DFT results

r²SCAN and r²SCAN+rVV10 run on InGeSe3 (space group P-31m) finished: static k value = 13.8
DFT-PBEsol run on boron subphosphide (space group R-3m) finished: static k value = 7.9